Fr2AgCmBr6 [Fm-3m] by HSE06 => calculated least direct gap 4.71 eV, calculated band gap with spin-orbit coupling 3.86 eV